SmHoY2N4 [P2/m]
functional: r2SCAN
energy offset between the first and second valence bands: 0.00 eV

BrO2RaSb [Cmcm]
functional: r2SCAN
energy offset between the first and second valence bands: 1.26 eV

O5Ra2Sc2 [Pbam]
functional: r2SCAN
energy offset between the first and second valence bands: 0.00 eV

Ho2N4U [Pbam]
functional: r2SCAN
energy offset between the first and second valence bands: 0.29 eV

BiNbO8Sc2 [Cmmm]
functional: r2SCAN
energy offset between the first and second valence bands: 0.51 eV

CoCuS4Zr [Imma]
functional: r2SCAN
energy offset between the first and second valence bands: 0.00 eV

K2Sr2UO6 [C2/m]
functional: r2SCAN
energy offset between the first and second valence bands: 0.00 eV

K8Sb2Se [Immm]
functional: r2SCAN+rVV10
energy offset between the first and second valence bands: 0.01 eV

Bi3InNa4S8 [R-3m]
functional: r2SCAN
energy offset between the first and second valence bands: 0.00 eV

C8H5FO4 [P21/m]
functional: r2SCAN+rVV10
energy offset between the first and second valence bands: 0.00 eV

Br6Li2PbSr [R3]
functional: r2SCAN+rVV10
energy offset between the first and second valence bands: 0.47 eV

CuNaS2 [Pnnm]
functional: r2SCAN
energy offset between the first and second valence bands: 0.00 eV